Calculations on monoclinic As3PS6 [P21] with r2SCAN+D3(BJ) yield a mean distance from As to its 3 nearest neighbours of 2.278 Å and a mean distance from P to its 3 nearest neighbours of 2.132 Å.